Computed values

HfIr$_3$ (space group Pm-3m, #221); hybrid DFT (HSE06); N(E) within ~0.2 eV of E$_F$ 0.481 states/eV per atom; mean carrier speed at the Fermi energy 6.157 10⁵ m/s
TiNi$_4$Ge (space group C2/m, #12); DFT (r2SCAN); reflectance trough wavelength 580 nm; R at the reflectance dip 50 %
Hf2Ni6Ga5 (space group Pm-3); DFT (r2SCAN); crystallographic density D$_x$ 10.16 g/cm³; energy relative to competing phases 32 meV atom⁻¹; energy of cohesion 4.73 eV atom⁻¹; DOS(E$_F$) 0.45 per eV per atom
BaGaSbF (space group P4/nmm); r2SCAN+rVV10; Ba 5d contribution to N(E$_F$) in states per eV per Ba atom 0.12; Ga 4s contribution to N(E$_F$) in states per eV per Ga atom 0.12; Ga 4p contribution to N(E$_F$) in states per eV per Ga atom 0.24; Sb 5s contribution to N(E$_F$) in states per eV per Sb atom 0.035; Sb 5p contribution to N(E$_F$) in states per eV per Sb atom 0.10; F 2p contribution to N(E$_F$) in states per eV per F atom 0.006
Cu$_3$TaTeSe$_3$ (space group R3m, #160); DFT (r2SCAN); in-plane electron effective mass m*$_{ab}$ 1.1 m_0; electron m* (∥ c) 1.1 m_0
thallium(I) orthoborate (space group P6$_3$/m, #176), neutral missing B atom (VB), 28-atom supercell, elemental reference states; DFT (PBEsol); E$_{form}$ 8.18 eV
Rh$_2$CuAl$_8$ (space group C2/m, #12), Ge atom occupying an Al lattice site (GeAl) (13-fold site), 1/24 substitution; DFT (LDA) (remark: doubtful: it includes the strain energy of another functional's geometry); substitution energy 0.35 eV
MgGa$_5$ (space group Cm, #8); DFT (r2SCAN); average volume per atom 18.1 Å^3/atom
In$_3$AsSe$_6$ (space group P-1, #2), self-trapped hole polaron; r2SCAN+rVV10 (remark: no self-trapped carrier was found); self-trapping energy E$_{ST}$ 0.00 eV
C$_{22}$H$_{30}$CoN$_{12}$O$_8$ (space group P-1, #2); r2SCAN+rVV10; effective hole mass 2° away from the [1−10] direction 23 m_0
C$_4$H$_5$N$_9$Zn (space group P2$_1$/c, #14); r2SCAN+rVV10 shifted to the HSE06 gap; photon energy at which the direct absorption coefficient reaches 1 μm⁻¹ 5.68 eV; theoretical absorption onset relative to the band gap 0.06 eV; photon energy at which the direct absorption coefficient reaches 10 μm⁻¹ 6.60 eV; linear absorption coefficient (direct transitions, 589 nm) 0.00 per μm; ideal solar cell efficiency for a 0.5 μm thick absorber with direct absorption only 0.0 %
CuMnPdO$_4$ (space group Imma, #74); r2SCAN+U; energy above the convex hull 103 meV atom⁻¹; crystallographic density D$_x$ 6.20 g/cm³
YFeRuAsP (space group C2, #5); HISS+SOC; N(E) within ~0.4 eV of E$_F$ 0.240 states/eV per atom; enthalpy of mixing ΔH$_{mix}$ from the I4mm end members YRu$_2$AsP and YFe$_2$AsP 28.06 meV atom⁻¹
AgPtPuO$_6$ (space group P-31c, #163); r2SCAN shifted to the HSE06 gap; n$_∞$ 3.28; ion-clamped dielectric constant 10.8; 589 nm refractive index 2.75; long-wavelength refractive-index anisotropy 0.400; 589 nm birefringence 0.232; photon energy at which the direct absorption coefficient reaches 1 μm⁻¹ 1.04 eV
Rb$_3$HgCl$_5$ (space group I4/mcm, #140); r2SCAN+rVV10; E$_f$ -1.82 eV atom⁻¹
K$_3$Li$_2$Ba$_3$Al$_4$O$_2$(BO$_3$)$_6$F (space group P-62c, #190); DFT (r2SCAN); mean atoms-in-molecules (AIM) charge on K 0.88 e; mean atoms-in-molecules (AIM) charge on Li 0.90 e; mean atoms-in-molecules (AIM) charge on Ba 1.66 e; mean atoms-in-molecules (AIM) charge on Al 2.58 e; mean atoms-in-molecules (AIM) charge on B 2.41 e; mean atoms-in-molecules (AIM) charge on O -1.66 e
BaSrMg$_2$In$_2$ (space group P-3m1, #164); DFT (r2SCAN); σ$_{abs}$/V for a small spherical nanoparticle in water at λ = 400–700 nm 21 μm²/μm³; σ$_{abs}$/V for a small spherical nanoparticle in water at λ = 700–1350 nm 6.8 μm²/μm³
A15 Nb$_3$Ir; B3LYP; Debye temperature 403 K [measured: Debye temperature 377 K (A15)]
non-crystalline 27.4Bi$_2$O$_3$–47.1PbO–25.5BaO (mol%); r2SCAN+rVV10 (remark: a learned potential made the glass); high-frequency relative permittivity (ε$_∞$) 4.66; static dielectric constant 18.6
Ba$_3$SrP$_2$N$_6$ (space group P-3m1, #164); DFT (r2SCAN); conduction-band density-of-states effective mass 0.51 m_0; conduction band effective density of states N$_c$ at 300 K 9e+18 cm^-3; energy offset of the second conduction band from the first 1.58 eV; hole effective mass 1.0 m_0; DOS effective mass m*$_{DOS}$ (holes) 1.6 m_0; N$_V$ (300 K) 4.9e+19 cm^-3
Ca$_2$Pd$_2$Pt$_4$P (space group I4/mmm, #139); DFT (r2SCAN); Ca 3d contribution to N(E$_F$) in states per eV per Ca atom 0.088; Pd 4d contribution to N(E$_F$) in states per eV per Pd atom 0.35; Pt 5d contribution to N(E$_F$) in states per eV per Pt atom 0.49; P 3p contribution to N(E$_F$) in states per eV per P atom 0.60
LiAgB2S4 (space group I-4), +1.12% shear strain between [110] and [001]; TPSSh; theoretical electronic band gap 2.77 eV
MgAl$_2$Se$_4$ (space group Cccm, #66); MACE-MPA-0 (machine-learned potential); lowest zone-centre optic mode frequency (negative when imaginary) -94.95 1/cm
Sr$_3$IrO$_6$(010) surface (space group P2$_1$/c, #14), outermost layer O, subsurface O and SrO; DFT (r2SCAN); sphere-integrated magnetisation of the outermost iridium atoms 1.01 μB